Computed values

compound; symmetry; case; theory; remark; result
IrCo5Ag2; Amm2, No. 38; -; HSE06; -; "density of states within about 0.2 eV of the Fermi level 0.274 states/eV per atom; spin polarisation near the Fermi level -35.32 %; largest spin moment on one atom 2.274 μB"
La2NCl; R-3m, No. 166; -; LAK; -; "density of states within about 0.2 eV of the Fermi level 0.264 states/eV per atom; mean Fermi velocity 3.893 10⁵ m/s"
W7Ir; Pm-3, No. 200; -; LAK; doubtful; density of states within about 0.2 eV of the Fermi level 0.659 states/eV per atom
PtPdAgIn; Pmmm, No. 47; -; optB86b-vdW; -; density of states within about 0.2 eV of the Fermi level 0.209 states/eV per atom
VWTi2Si4; Pmm2, No. 25; -; HSE06; -; density of states within about 0.2 eV of the Fermi level 0.417 states/eV per atom
rock-salt ScSe; Fm-3m, No. 225; -2% (001) biaxial strain; MS1; -; "density of states within about 0.2 eV of the Fermi level 0.562 states/eV per atom; mean Fermi velocity 7.009 10⁵ m/s; energy relative to the unstrained cell 14.58 meV/atom; mean in-plane stress, positive in tension -5.240 GPa"
Si3Se4; C2/m, No. 12; -; TM; -; density of states within about 0.2 eV of the Fermi level 0.311 states/eV per atom
TiMoS2Te2; P3m1, No. 156; lattice fixed to that of ZrMoS2Te2; SCAN; -; density of states within about 0.2 eV of the Fermi level 0.407 states/eV per atom
Sc2Pd2Pb; P4/mbm, No. 127; -; LDA; doubtful; density of states within about 0.2 eV of the Fermi level 0.526 states/eV per atom
LaPtNiSn; R3m, No. 160; -; vdW-DF-cx; -; "density of states within about 0.2 eV of the Fermi level 0.621 states/eV per atom; mean Fermi velocity 4.561 10⁵ m/s"
CV2; P-3m1, No. 164; -; r2SCAN+rVV10; -; "density of states within about 0.2 eV of the Fermi level 0.416 states/eV per atom; mean Fermi velocity 2.401 10⁵ m/s"
orthorhombic NiGe (001) surface; Pnma, No. 62; 11.5 Å thick; rev-vdW-DF2; -; density of states within about 0.2 eV of the Fermi level 0.463 states/eV per atom
Ta4Nb2C3; P3m1, No. 156; -; WC; -; density of states within about 0.2 eV of the Fermi level 0.259 states/eV per atom
HfNbCr4; F-43m, No. 216; +1.5% (110) biaxial strain; LDA; -; density of states within about 0.2 eV of the Fermi level 0.694 states/eV per atom
B4N2PAs; P3m1; -; rSCAN; -; density of states within about 0.2 eV of the Fermi level 0.046 states/eV per atom
InGaTe; P3m1, No. 156; -2% strain applied along the [0001] axis; r2SCAN; -; "density of states within about 0.2 eV of the Fermi level 0.289 states/eV per atom; mean Fermi velocity 7.740 10⁵ m/s; energy relative to the unstrained cell 1.052 meV/atom; uniaxial stress, positive in tension -0.453 GPa"
CoCu2; P-62m; on the lattice of CoAl2; r2SCAN+rVV10; -; "density of states within about 0.2 eV of the Fermi level 1.022 states/eV per atom; spin polarisation near the Fermi level -71.58 %; largest spin moment on one atom 1.975 μB"
Pb2FeO2F2; I4/mmm, No. 139; -; r2SCAN; -; "density of states within about 0.2 eV of the Fermi level 0.092 states/eV per atom; spin polarisation near the Fermi level -47.27 %; largest spin moment on one atom 3.460 μB"
Co3Ge; I4/mmm, No. 139; -; WC; -; "density of states within about 0.2 eV of the Fermi level 1.290 states/eV per atom; mean Fermi velocity 2.094 10⁵ m/s; spin polarisation near the Fermi level -55.84 %; largest spin moment on one atom 1.336 μB"
VHfCN; I41md; -; PBEsol; -; "density of states within about 0.2 eV of the Fermi level 0.549 states/eV per atom; shear modulus (Hill average) 171.1 GPa; Young's modulus (Hill average) 424.4 GPa; elastic constant C11 602.0 GPa; elastic constant C12 122.5 GPa; elastic constant C13 125.8 GPa"
TaV2Mo5; I4/mmm, No. 139; lattice fixed to that of TaNb2Mo5; r2SCAN; -; density of states within about 0.2 eV of the Fermi level 0.564 states/eV per atom
Ag2CuAl3; P4/mmm; -; WC; -; density of states within about 0.2 eV of the Fermi level 0.357 states/eV per atom
HgSnSe; Cmme; at 6 GPa; LDA; -; density of states within about 0.2 eV of the Fermi level 0.145 states/eV per atom
MoTa2Se4; C2/m, No. 12; -; BEEF-vdW; -; density of states within about 0.2 eV of the Fermi level 0.560 states/eV per atom
PtNiGeSi; P4mm; -; PBEsol; -; "density of states within about 0.2 eV of the Fermi level 0.248 states/eV per atom; mean Fermi velocity 6.034 10⁵ m/s; shear modulus (Hill average) 59.65 GPa; Young's modulus (Hill average) 160.3 GPa; elastic constant C11 188.4 GPa; elastic constant C12 149.8 GPa"
MoRuAl4; Cmmm; (010) surface, 8.5 Å film; LDA (VWN); -; density of states within about 0.2 eV of the Fermi level 0.280 states/eV per atom
NbPtSi; P63mc, No. 186; lattice fixed to that of HfPtSi; HSE12; -; density of states within about 0.2 eV of the Fermi level 0.696 states/eV per atom
AuZn5; Cmmm, No. 65; -; TPSS; -; density of states within about 0.2 eV of the Fermi level 0.278 states/eV per atom
Ti3Te2; I4/mmm, No. 139; sheet, 2-layer stack; LDA; -; density of states within about 0.2 eV of the Fermi level 0.858 states/eV per atom
Nb3CoNi2Si3; P3m1, No. 156; +1% (0001) biaxial strain, out-of-plane dimension fixed; r2SCAN; doubtful: the average over energy may be far from the value at the Fermi level itself, and can even change the other way; density of states within about 0.2 eV of the Fermi level 0.485 states/eV per atom
Sr6AlFeO2; Fm-3m; -1.5% uniaxial strain along [111]; PBEsol; -; "density of states within about 0.2 eV of the Fermi level 1.105 states/eV per atom; spin polarisation near the Fermi level -60.61 %; largest spin moment on one atom 2.752 μB; energy relative to the unstrained cell 1.338 meV/atom; uniaxial stress, positive in tension -1.136 GPa"
HfZrVN2; R3m; on the lattice of HfZrNbN2; HSE06; -; density of states within about 0.2 eV of the Fermi level 0.398 states/eV per atom